r2SCAN predicts that Cl<sub>6</sub>Cu<sub>2</sub>Zr (C2/m, no. 12) has a unit-cell volume of 453.8 Å³, a number of formula units Z of 2 and a volume per atom of 25.21 Å³.